Computed values

At the DFT (r2SCAN) level, Co2NiSi2 in Pmma shows a reflectance (450 nm) of 42 %, a reflectance (550 nm) of 52 %, a reflectance (633 nm) of 58 % and a reflectance (650 nm) of 59 %.